Simulation summary

orthorhombic Nb8Mo6FeNi (Fmmm, no. 69)
functional: r2SCAN meta-GGA
volume of the unit cell (64 atoms): 1032 Å³
volume per atom: 16.12 Å³

tetragonal SrAg2S2 (I41/amd, no. 141)
functional: DFT (PBEsol)
volume of the unit cell (Z = 4): 458.6 Å³
volume per atom: 22.93 Å³

monoclinic InZr3N5 (Cm, no. 8)
functional: r2SCAN meta-GGA
volume of the unit cell (72 atoms): 969.8 Å³

tetragonal Fe2CoNi (P4/mmm, no. 123)
functional: MACE-MPA-0 (machine-learned potential)
volume of the unit cell: 46.14 Å³
number of atoms in the cell: 4
volume per atom: 11.54 Å³

cubic Cu2SiO4 (Fd-3m, no. 227)
functional: PET-OMat-S (machine-learned potential)
volume of the unit cell (Z = 8): 548.6 Å³
volume per atom: 9.797 Å³

tetragonal Zn2Ge3As2Te (P-4m2, no. 115)
functional: r2SCAN+rVV10
volume of the unit cell: 190.1 Å³
number of formula units Z: 1

rhombohedral ordered Hf0.5Ti0.5O2 (R-3m, no. 166)
functional: DFT (PBEsol)
volume of the unit cell (hexagonal axes): 177.7 Å³
number of atoms in the cell: 18

tetragonal TaTiSi (P4/mbm, no. 127)
functional: r2SCAN meta-GGA
volume of the unit cell (Z = 4): 188.0 Å³

delta-UO3
functional: GAM
volume of the unit cell (4 atoms): 71.98 Å³

CsNbWO6 (P212121)
functional: r2SCAN meta-GGA
volume of the unit cell: 566.6 Å³
number of atoms in the cell: 36

β-MoB2 (R-3m)
functional: r2SCAN meta-GGA
volume of the unit cell (hexagonal axes, 18 atoms): 164.2 Å³

trigonal ordered Cd0.5Zn0.5Te (P3m1, no. 156)
functional: Stillinger-Weber (force field)
volume of the unit cell (4 atoms): 124.1 Å³
volume per atom: 31.02 Å³

tetragonal Ti2Ni4CdGa (P4/mmm, no. 123)
functional: HSE06 hybrid DFT
volume of the unit cell: 105.8 Å³
number of formula units Z: 1

tetragonal RuRh3Pt4 (P4/mmm, no. 123)
functional: PET-OMAD-S (machine-learned potential)
volume of the unit cell (Z = 1): 115.9 Å³

orthorhombic Cs2AcF5 (Cmcm, no. 63)
functional: PBE0
volume of the unit cell (32 atoms): 718.7 Å³

trigonal BaMg2Bi2 (P-3m1, no. 164)
functional: r2SCAN meta-GGA
volume of the unit cell: 171.2 Å³
number of formula units Z: 1

hexagonal Na3TmSi2O7 (P63, no. 173)
functional: r2SCAN meta-GGA
volume of the unit cell: 1034 Å³
number of formula units Z: 6

α-MnS
functional: DFT (PBEsol)
volume of the unit cell: 124.9 Å³
number of formula units Z: 4
volume per atom: 15.61 Å³

orthorhombic Sn4S3Se (Pmmm, no. 47)
functional: r2SCAN+SOC
volume of the unit cell: 200.6 Å³
number of formula units Z: 1

orthorhombic Li6BaPt6 (Immm, no. 71)
functional: r2SCAN meta-GGA
volume of the unit cell: 432.6 Å³
number of formula units Z: 2

wurtzite GaSb (P63mc, no. 186)
functional: DFT (PBEsol)
volume of the unit cell (Z = 2): 114.3 Å³
volume per atom: 28.56 Å³

Y2Pd8GaAl (Cmmm)
functional: DFT (PBEsol)
volume of the unit cell: 408.4 Å³
number of formula units Z: 2
volume per atom: 17.02 Å³

cubic TiNi2 (Fd-3m, no. 227)
functional: DFT (PBEsol)
volume of the unit cell (24 atoms): 290.0 Å³

orthorhombic Ru2PtCuAl4 (C222, no. 21)
functional: r2SCAN meta-GGA
volume of the unit cell: 218.3 Å³
number of formula units Z: 2